[r2SCAN] TaO2 (tantalum dioxide) in I41/a, no. 88: constant-volume heat capacity at 50 K = 8.4 J/(mol K), constant-volume heat capacity at 100 K = 23.7 J/(mol K), constant-volume heat capacity at 200 K = 45.3 J/(mol K), constant-volume heat capacity at 298 K = 57.0 J/(mol K), constant-volume heat capacity at 600 K = 69.3 J/(mol K), constant-volume heat capacity at 1000 K = 72.6 J/(mol K)
[r2SCAN+U] Co5Cr3O16 in Cm, no. 8: energy above the hull (EAH) = 218 meV atom⁻¹, density of states at the Fermi level = 0.14 per eV per atom, band-structure Sommerfeld coefficient γ_band = 8.2 mJ/(mol K²), ρ = 5.03 g/cm³
[r2SCAN] Sc2Pt4AlSi3 in P-4m2: energy above the hull (EAH) = 67 meV atom⁻¹, cohesive energy per atom = 5.91 eV atom⁻¹, density of states at the Fermi level = 0.50 per eV per atom, band-structure Sommerfeld coefficient γ_band = 11.7 mJ/(mol K²), ρ = 9.96 g/cm³, E_form (SOC) = -1.068 eV atom⁻¹
[r2SCAN] Al10Fe2Mg in Cmcm, no. 63: energy above the hull (EAH) = 25 meV atom⁻¹, cohesive energy per atom = 3.73 eV atom⁻¹, density of states at the Fermi level = 0.26 per eV per atom, band-structure Sommerfeld coefficient γ_band = 7.9 mJ/(mol K²), ρ = 3.42 g/cm³
[r2SCAN] CuPSiZr in P4/nmm, no. 129: gravimetric heat capacity (T = 300 K) = 0.427 J g⁻¹ K⁻¹, molar electronic heat capacity C_e = 0.4 J/(mol K)
[r2SCAN+U] C6Ca3FeMg2O18 in P-1, no. 2: constant-volume heat capacity at 50 K = 63 J/(mol K), constant-volume heat capacity at 100 K = 204 J/(mol K), constant-volume heat capacity at 200 K = 372 J/(mol K), constant-volume heat capacity at 298 K = 465 J/(mol K), constant-volume heat capacity at 600 K = 618 J/(mol K), constant-volume heat capacity at 1000 K = 690 J/(mol K)
[r2SCAN+rVV10] FIn3Ir in Cmmm, no. 65: energy above the hull (EAH) = 131 meV atom⁻¹, cohesive energy per atom = 4.11 eV atom⁻¹, density of states at the Fermi level = 0.29 per eV per atom, band-structure Sommerfeld coefficient γ_band = 3.45 mJ/(mol K²), ρ = 6.98 g/cm³, E_form (SOC) = -0.813 eV atom⁻¹
[r2SCAN] YMgZn in Pnma: energy above the hull (EAH) = 11 meV atom⁻¹, cohesive energy per atom = 2.74 eV atom⁻¹, density of states at the Fermi level = 0.47 per eV per atom, band-structure Sommerfeld coefficient γ_band = 3.33 mJ/(mol K²), ρ = 4.45 g/cm³
[r2SCAN] BaRhBN in P4/nmm: energy above the hull (EAH) = 97 meV atom⁻¹, cohesive energy per atom = 5.40 eV atom⁻¹, density of states at the Fermi level = 0.52 per eV per atom, band-structure Sommerfeld coefficient γ_band = 4.92 mJ/(mol K²), ρ = 6.92 g/cm³
[r2SCAN+rVV10] MgTe (magnesium telluride) in P63/m, no. 176: entropy of lattice vibrations at 50 K = 15.8 J/(mol K), entropy of lattice vibrations at 100 K = 33.8 J/(mol K), entropy of lattice vibrations at 200 K = 60.6 J/(mol K), entropy of lattice vibrations at 298 K = 78.8 J/(mol K), entropy of lattice vibrations at 600 K = 112.4 J/(mol K), entropy of lattice vibrations at 1000 K = 137.6 J/(mol K) [expt.: MgTe (phase not stated): standard entropy = 74.48 J/(mol K) (298.15 K)]
[PBEsol+DMFT] Ni2PdSn2 in P3m1, no. 156, biaxially strained by +1.5% in the (0001) plane: electronic specific-heat coefficient γ = 6.690 mJ/(mol K²)
[r2SCAN] Al8RhY2 in P4/mmm, no. 123: energy above the hull (EAH) = 24 meV atom⁻¹, cohesive energy per atom = 4.44 eV atom⁻¹, density of states at the Fermi level = 0.29 per eV per atom, band-structure Sommerfeld coefficient γ_band = 7.5 mJ/(mol K²), ρ = 4.08 g/cm³
[r2SCAN+rVV10] amorphous Ge50Se39Si11 (remark: a learned potential made the glass): vibrational entropy at 300 K = 4.37 k_B per atom, zero-point energy per atom = 32.0 meV atom⁻¹
[PBEsol+DMFT] MgPd5Cd2 in I4/mmm: electronic specific-heat coefficient γ = 3.552 mJ/(mol K²)
[r2SCAN] Cu2Al3 with 4 of 8 Cu atoms replaced by Fe: volumetric change from elements to compound = 1.10 %, heat of formation = -0.208 eV/atom, signed distance to the convex hull of competing phases (negative if stable) = -0.0037 eV/atom
[r2SCAN] Y3Pt2 in P-3m1: energy above the hull (EAH) = 29 meV atom⁻¹, cohesive energy per atom = 5.86 eV atom⁻¹, density of states at the Fermi level = 0.46 per eV per atom, band-structure Sommerfeld coefficient γ_band = 5.45 mJ/(mol K²), ρ = 8.85 g/cm³, E_form (SOC) = -1.098 eV atom⁻¹
[r2SCAN+U+rVV10] Cl6Cu2KSr in P-1, no. 2: energy above the hull (EAH) = 117 meV atom⁻¹, density of states at the Fermi level = 0.88 per eV per atom, band-structure Sommerfeld coefficient γ_band = 20.7 mJ/(mol K²), ρ = 2.67 g/cm³
[PBEsol+DMFT] Ge4MoW in Cmmm, no. 65: electronic specific-heat coefficient γ = 3.084 mJ/(mol K²)
[r2SCAN] CuHfPt2 in P4/mmm, no. 123: energy above the hull (EAH) = 37 meV atom⁻¹, cohesive energy per atom = 6.29 eV atom⁻¹, density of states at the Fermi level = 0.23 per eV per atom, band-structure Sommerfeld coefficient γ_band = 2.20 mJ/(mol K²), ρ = 16.64 g/cm³, E_form (SOC) = -0.868 eV atom⁻¹
[r2SCAN] Ni5Sb2 intermetallic: volumetric change from elements to compound = -19.6 %, heat of formation = -84.7 kJ/mol, signed distance to the convex hull of competing phases (negative if stable) = 13.3 kJ/mol, Young's modulus (Y) = 156 GPa, bulk modulus B = 165 GPa, G = 58 GPa
[r2SCAN] 6R-calcium disilicide (CaSi2): constant-volume heat capacity at 50 K = 10.5 J/(mol K), constant-volume heat capacity at 100 K = 33.3 J/(mol K), constant-volume heat capacity at 200 K = 57.0 J/(mol K), constant-volume heat capacity at 298 K = 65.7 J/(mol K), constant-volume heat capacity at 600 K = 72.3 J/(mol K), constant-volume heat capacity at 1000 K = 73.8 J/(mol K)
[r2SCAN] Ca2Cu2SbAs in P-6m2: energy above the hull (EAH) = 26 meV atom⁻¹, cohesive energy per atom = 3.74 eV atom⁻¹, density of states at the Fermi level = 0.03 per eV per atom, band-structure Sommerfeld coefficient γ_band = 0.42 mJ/(mol K²), ρ = 5.16 g/cm³, E_form (SOC) = -0.842 eV atom⁻¹
[r2SCAN+rVV10] Bi3In2Rb3 in Cmcm, no. 63: energy above the hull (EAH) = 14 meV atom⁻¹, cohesive energy per atom = 2.36 eV atom⁻¹, density of states at the Fermi level = 0.06 per eV per atom, band-structure Sommerfeld coefficient γ_band = 1.12 mJ/(mol K²), ρ = 6.05 g/cm³, E_form (SOC) = -0.441 eV atom⁻¹
[r2SCAN+rVV10] TeO2 (tellurium dioxide) in P-1, no. 2: entropy of lattice vibrations at 50 K = 7.5 J/(mol K), entropy of lattice vibrations at 100 K = 21.6 J/(mol K), entropy of lattice vibrations at 200 K = 48.0 J/(mol K), entropy of lattice vibrations at 298 K = 69.6 J/(mol K), entropy of lattice vibrations at 600 K = 115.2 J/(mol K), entropy of lattice vibrations at 1000 K = 151.8 J/(mol K) [expt.: TeO2 (P41212): standard entropy = 73.7 J/(mol K) (298 K)]